BiKO<sub>2</sub> (space group No. 166) / PBE+D3 / conventional cell volume (hexagonal axes): 214.3 Å³ / number of formula units Z: 3
chalcopyrite GaAgSe<sub>2</sub> / vdW-DF2 / volume of the conventional unit cell (16 atoms): 453.0 Å³ / volume per atom: 28.31 Å³
Mg<sub>2</sub>CsI<sub>5</sub> (space group No. 5) / DFT-r2SCAN / unit cell volume: 732.1 Å³ / number of formula units Z: 2
Cd<sub>3</sub>O<sub>2</sub>S (space group No. 9) / r2SCAN+rVV10 / unit cell volume (Z = 4): 445.0 Å³
GaPdMg (space group No. 14) / DFT-PBEsol / volume of the unit cell (12 atoms): 204.0 Å³
Pd<sub>2</sub>Pt (space group No. 63) / EAM (force field) / cell volume V (12 atoms): 175.8 Å³
Ag<sub>5</sub>Si<sub>2</sub>S<sub>7</sub> (space group No. 9) / DFT-r2SCAN / volume of the conventional unit cell: 1200 Å³ / number of formula units Z: 4
Al<sub>3</sub>PtTiTa (space group No. 186) / BEEF-vdW / conventional cell volume: 188.4 Å³ / number of formula units Z: 2